compound	symmetry	method	remark	energy of mixing from Sr2Zn6In and Ba2Zn6In in the P-3m1 structure [meV/atom]
BaSrZn6In	No. 156	r2SCAN	doubtful: the cell and its end members may not have kept one structure	5.577